Computed values

Cd$_4$ZnHgSe$_5$Te in No. 8, -1.5% uniaxial deformation along [001] by DFT-HSE06 => longest Hg bond length in the first coordination shell 2.774 Å, mean transverse strain ε$_{trans}$ 0.544 %